First-principles data

Q: What does HSE12 give for Be3ZnSe4 [P-43m]?
A: The computed largest energy gap near the Fermi level is 3.833 eV and the computed HOMO-LUMO gap is 3.833 eV.

Task: estimate the DFT (r2SCAN) result for Cu substituting for Ru in SrRu2GeAs [I4mm] (1 in 10).
Answer: lattice parameter along the a axis 4.207 angstrom, lattice parameter c 10.87 angstrom, average distance from the dopant site to its 4 nearest neighbors 2.483 angstrom and volume change per atom 0.129 %

Q: What does DFT (r2SCAN) give for Ba2PdPt [P21/m]?
A: The mean ε2 over 800–2500 nm (interband only, no Drude term) is 21.

Q: What does r2SCAN with HSE06 band edges give for MoN on AlGaN2(0001) (remark: this method failed its lab check)?
A: The Schottky barrier height for electrons is 1.32 eV and the Schottky barrier height for holes is 2.87 eV.

Q: What does r2SCAN+rVV10 give for AuInBi [C2/m]?
A: The computed SOC-corrected band gap is 0.00 eV.

Task: estimate the r2SCAN+SOC result for conduction electrons in Hf3Ni4Sb4 [I-42m] (remark: The undoped crystal's own electrons and holes change the coefficient by 10 μV/K or more up to 10¹⁸ per cm³ at 600 K and up to 10¹⁹ at 900 K, and the second set's often at heavier doping and lower temperature too. Those values hang on the gap, and on giving electrons and holes the same relaxation time. HSE06 gives these bands a gap of 0.84 eV).
Answer: thermopower S with 1e+18 carriers/cm³ at room temperature -574 μV/K, thermopower S with 1e+19 carriers/cm³ at room temperature -377 μV/K, thermopower S with 1e+20 carriers/cm³ at room temperature -189 μV/K and thermopower S with 1e+21 carriers/cm³ at room temperature -55 μV/K

Q: What does DFT (r2SCAN) give for a dilute Si solute in Mn2Al3 [P4132] (remark: it replaces Mn)?
A: The heat of solution ΔH_sol at the solubility limit is 0.54 eV and the relaxation volume ΔV_rel is 2.2 Å³ per solute atom.

Q: What does DFT (r2SCAN) give for BaLaMg2Ru [P4/mmm]?
A: The ratio of absorption cross-section to particle volume for a small sphere suspended in water at wavelengths of 400 to 700 nm is 23 μm²/μm³ and the ratio of absorption cross-section to particle volume for a small sphere suspended in water at wavelengths of 700 to 1350 nm is 12 μm²/μm³.